r2SCAN gives Ag2P2O7 (space group #12) a b-axis electron effective mass of 4.4 m0, an effective mass of electrons at an angle of 25° to the normal of the ab plane of 6.8 m0 and a m_e* at 2° from [10−1] of 28 m0.

r2SCAN predicts that apatite-type NaSr3YP3O12F (space group #147) has a m_e* in the ab plane of 0.53 m0 and an electron effective mass along the c axis of 0.50 m0.